First-principles data

When Zn5TeSe4 (space group I-4m2) is calculated with G0W0 from r2SCAN, with spin-orbit coupling where it matters, at 300 K, the electron DOS effective mass (G0W0) is 0.14 m0.

When BaZrN2 (space group P4/nmm) (start: r²SCAN, carriers: electrons) is calculated with G0W0 from r2SCAN, with spin-orbit coupling where it matters, at 300 K, the electron DOS effective mass (G0W0) is 0.67 m0.